| compound | method | remark | result |
|---|---|---|---|
| Pnnm In4Te3(010) on Fm-3m SnTe(110) | r²SCAN+rVV10 | - | ideal work of separation 0.39 J m⁻²; shortest interatomic distance across the interface 3.22 Å; interface dipole Δ 0.09 eV |
| Ru-ended RuSi(111) (caesium chloride structure)–Pb(001) interface | r²SCAN+rVV10 | - | ideal work of separation 2.11 J m⁻²; work of adhesion (capped at twice the metal surface energy) 0.93 J m⁻²; wetting angle θ 0 °; interface spacing 1.77 Å |
| Rh₂O₃(010) [Pbcn] on top of Gd₃GaO₆(110) [Cmc2₁] | r²SCAN+rVV10 | - | ideal work of separation 2.24 J m⁻²; shortest interatomic distance across the interface 2.04 Å; interface dipole Δ 1.24 eV |
| CdS(110) [F4̄3m] on top of InAs(110) [F4̄3m], coincidence cell 2 | r²SCAN+rVV10 | - | work of separation W_sep 0.52 J m⁻²; shortest interatomic distance across the interface 2.33 Å; interface dipole Δ 0.13 eV |
| YPt₂(111) [Fd3̄m] on top of Cu₃Sn(100) [Pmmn] | r²SCAN+rVV10 | - | ideal work of separation 2.91 J m⁻²; shortest interatomic distance across the interface 2.64 Å; work function of YPt₂ minus that of Cu₃Sn -1.00 eV |
| Ca₄Sb₂O(001) [I4/mmm] on top of CdO(100) [Fm3̄m] | r²SCAN+rVV10 | - | ideal work of separation 1.13 J m⁻²; shortest interatomic distance across the interface 2.27 Å; interface dipole Δ -0.0363 eV |
| Pnnm FeAs2(001) on P-3m1 Mg3Nb6O11(0001) | r²SCAN+rVV10 | - | ideal work of separation 1.42 J m⁻²; shortest interatomic distance across the interface 2.01 Å; interface dipole Δ 1.16 eV |
| Pm-3m FeRh(110) on F-43m ZnTe(110) | r²SCAN+rVV10 | this method failed a lab check: work of separation | ideal work of separation 1.59 J m⁻² |
| Ti₂GaN(0001) [P6₃/mmc] on top of Ti₂AlN(0001) [P6₃/mmc] | r²SCAN+rVV10 | - | ideal work of separation 5.41 J m⁻²; shortest interatomic distance across the interface 2.75 Å; work function of Ti₂GaN minus that of Ti₂AlN -0.66 eV |
| Ta₂GaC(0001) [P6₃/mmc] on top of La₂Si₂O₇(011) [P2₁/c] | r²SCAN+rVV10 | this method failed a lab check: work of separation | ideal work of separation 0.963 J m⁻² |
| Ta(110) [Im3̄m] on top of PrNbO₄(010) [C2/c] | r²SCAN+rVV10 | this method failed a lab check: work of separation | ideal work of separation 1.66 J m⁻² |
| ZrGe₂(010) [Cmcm] on top of NbBO₄(110) [I4₁/amd] | r²SCAN+rVV10 | this method failed a lab check: work of separation | ideal work of separation 1.73 J m⁻² |
| PtSn₂(111) [Fm3̄m] on top of Cu₂GeTe₃(101) [Imm2] | r²SCAN+rVV10 | - | ideal work of separation 0.942 J m⁻²; shortest interatomic distance across the interface 2.50 Å; work function of PtSn₂ minus that of Cu₂GeTe₃ -0.312 eV |
| La(0001) [P6₃/mmc] on top of PbO(100) [Pbcm] | r²SCAN+rVV10 | this method failed a lab check: work of separation | ideal work of separation 0.77 J m⁻² |
| P63/mmc La(0001) on P-3m1 Hf2N2S(0001), fit 2 | r²SCAN+rVV10 | this method failed a lab check: work of separation | ideal work of separation 2.79 J m⁻² |
| ScPtSb(100) [F4̄3m] on top of Ca₄Sb₂O(001) [I4/mmm] | r²SCAN+rVV10 | - | ideal work of separation 1.53 J m⁻²; shortest interatomic distance across the interface 3.00 Å; interface dipole Δ 1.42 eV |